DFT results

Q: What does M06-SX give for monoclinic ordered SnSe0.25S0.75 in Cm, #8 (remark: doubtful: it includes the strain energy of another functional's geometry)?
A: The excess enthalpy over a mechanical mixture of Cmcm SnSe and Cmcm SnS is -2.787 meV/atom.